DFT results

formula  space group  system  theory  remark  result
amorphous ZrO2 covered by AuNi  -  -  r²SCAN with HSE06 band edges  a learned potential made the glass; doubtful  p-type SBH 3.307 eV
tetragonal Fe2B  I4/mcm  -  r2SCAN meta-GGA  -  G-modulus 138 GPa
Sc2TeO6  P321, no. 150  -  HSE06+D3  -  computed smallest direct gap 5.25 eV; computed SOC-corrected band gap 5.14 eV; mass per unit volume 5.01 g/cm3; formation energy with respect to competing phases -76 meV atom⁻¹
La4Zn3O9  Pnma, no. 62  -  r²SCAN+U  -  G-modulus 50 GPa; elastic modulus 130 GPa
ZrCoSi  Pnma, no. 62  (010) surface plane, slab thickness = 5.7 Å  PET-OMat-S (machine-learned potential)  -  surface energy per unit area 2.21 J m-2
CdTe(110) deposited on Si(110)  -  -  r²SCAN+rVV10  -  ideal work of separation 1.30 J m-2; shortest interfacial contact distance 2.48 angstrom; interface dipole -0.69 eV
LuN  Fm-3m  at 600 K  r2SCAN meta-GGA  -  frequency below which phonons contribute 50% of κ_L in 100 nm grains 128 cm-1; frequency below which phonons contribute 90% of κ_L in 100 nm grains 387 cm-1
NaLi3HfS4  P-43m, no. 215  -  HSE06 hybrid DFT  -  computed E_g 4.56 eV
KTl2MgF5  Immm, no. 71  -  r2SCAN meta-GGA  -  E_f -2.77 eV/atom
MoOCl4  P-1, no. 2  -  r²SCAN+rVV10 shifted to the HSE06 gap  -  computed E_onset − E_g 0.05 eV; direct absorption edge (α = 10 μm⁻¹) 2.52 eV; direct optical absorption coefficient α at λ = 589 nm 0.00 per μm; η_max of an ideal 0.5 μm thick solar cell (direct transitions only) 14.2 %
NaTlCeCl6  P-31c, no. 163  -  r²SCAN+rVV10  -  3p orbital population per Cl atom (occupied states) 5.4; occupied Cl 3p band centre relative to the VBM -1.90 eV
SrN2  C2/c, no. 15  -  r2SCAN meta-GGA  -  ω_p 2.38 eV; √⟨v_F²⟩ 4.92 ×10⁵ m/s; bulk resistivity × electron mean free path 44.5 ×10⁻¹⁶ Ω m²; ħω_p,min 0.37 eV; Drude plasma energy (maximum over directions) 3.47 eV; ρ × λ (best axis) 21.1 ×10⁻¹⁶ Ω m²
SrSi2  P4332  (210) surface, ending in Si over Si and Si  r2SCAN meta-GGA  -  half the trace of the surface stress tensor (tensile positive) 1.1 N/m
CoNiAl2  P4/mmm, no. 123  constrained to the CoNiZn2 lattice  HSE06 hybrid DFT  without LO-TO splitting  highest optical phonon frequency at Γ 319 cm-1
SrAgF6  P-1, no. 2  -  r²SCAN and HSE06  -  optical permittivity ε_opt 3.73; ionic dielectric constant 6.78; refr. index 1.93; birefringence 0.498; optical reflectivity at photon energies below E_g 0.101; optical polarizability 11.9 Å³ per formula unit
PbTiO3/CaSnO3 interface (substrate: PbTiO3(001))  -  -  a dielectric-dependent hybrid+SOC  this method failed a lab check: barrier for electrons  E_c(CaSnO3) - E_c(PbTiO3) 0.809 eV
La2NiRhBi4  P-4m2, no. 115  -  r²SCAN+rVV10  -  ε_2^inter(0.5 eV) 118; ε_2^inter(0.75 eV) 52; ε_2^inter(1 eV) 22; ε_2^inter(1.25 eV) 14; ε_2^inter(1.5 eV) 12; ε_2^inter(2 eV) 11
Ag2CdGeS4  Pmn2_1, no. 31  hole-type charge carriers  HSE06+SOC  -  S (300 K, doping 1e+18 cm⁻³) 505 μV/K; S (300 K, doping 1e+19 cm⁻³) 311 μV/K; S (300 K, doping 1e+20 cm⁻³) 148 μV/K; S (300 K, doping 1e+21 cm⁻³) 62 μV/K
AgCuZnSiTe4  I-4, no. 82  substitutional F on the Te site (FTe), Δμ at the growth limit of lowest defect ΔH_f  r²SCAN+rVV10 with HSE06 band edges  -  midgap formation energy 2.06 eV
Ru(10-11) deposited on ZnSnSb2(101)  -  -  r²SCAN+rVV10  -  shortest interfacial contact distance 2.58 angstrom; interface dipole 0.48 eV
KCr5S8  C2/m, no. 12  T = 300 K  r2SCAN meta-GGA  -  median v_g of heat-carrying phonons along the direction of lowest κ 1.9 km/s; median lifetime of phonons carrying heat along the worst-conducting direction 9.8 ps
SrLaCuGaO5  Cm, no. 8  -  r2SCAN meta-GGA  -  bulk modulus B_0 123 GPa
LaCu2CmO4  P-3m1, no. 164  -  r2SCAN meta-GGA  -  formation energy relative to the convex hull 39 meV atom⁻¹; cohesive energy 5.77 eV/atom; mass per unit volume 6.85 g/cm3; total magnetic moment 0.00 μB per formula unit; ΔH_f (incl. SOC) -2.404 eV/atom
Na4Ag3Br8  C2/m, no. 12  -  r²SCAN+rVV10  -  Ag 4d projected DOS at the Fermi level (states/eV per Ag atom) 0.74; Br 4p projected DOS at the Fermi level (states/eV per Br atom) 0.52
ZrW2O8  P-3m1  -  vdW-DF-cx+U  -  electron effective mass 0.80 m_e
Sc6Ge2P3Se  C2/m, no. 12  -  r2SCAN meta-GGA  -  Sc 3d projected DOS at the Fermi level (states/eV per Sc atom) 0.28; Ge 4s projected DOS at the Fermi level (states/eV per Ge atom) 0.003; Ge 4p projected DOS at the Fermi level (states/eV per Ge atom) 0.53; P 3p projected DOS at the Fermi level (states/eV per P atom) 0.086; Se 4p projected DOS at the Fermi level (states/eV per Se atom) 0.064
Sc3Mn3Al7Si5  P63/mmc  -  r2SCAN meta-GGA  -  mass per unit volume 3.95 g/cm3; cohesive energy 4.37 eV/atom; DOS at the Fermi level 0.139 per eV per atom
Ti3Co2Ir3  P-62m, no. 189  -  DFT (PBEsol)  without LO-TO splitting  highest optical phonon frequency at Γ 284 cm-1
SrAg2ZrF8  Pmmm, no. 47  -  r2SCAN meta-GGA  -  formation energy relative to the convex hull 70 meV atom⁻¹; cohesive energy 4.78 eV/atom; mass per unit volume 5.18 g/cm3
Zr2ZnAl  -  (100) film, about 11 Å thick ({110} on the underlying tetragonal axes), with In for the outermost Al  HSE06 hybrid DFT  -  computed E_g 0.00 eV
Mg2MnVN4  Pmn21  -  r2SCAN meta-GGA  has imaginary modes  most negative phonon frequency -198 cm-1; high-frequency edge of the phonon DOS 791 cm-1
YB6  Pm-3m, no. 221  substitutional K on the Y site (KY), on 1 of 4 sublattice sites  r2SCAN meta-GGA  -  density of states within about 0.4 eV of the Fermi energy 0.084 states/eV per atom